r²SCAN run on Sc4RhPd2 in R-3m finished: hull distance = 49 meV per atom, cohesion energy = 5.05 eV per atom, total density of states (TDOS) at EF = 0.43 per eV per atom, unrenormalised electronic heat capacity coefficient = 7.07 mJ/(mol K²), volumetric mass density = 6.05 g cm⁻³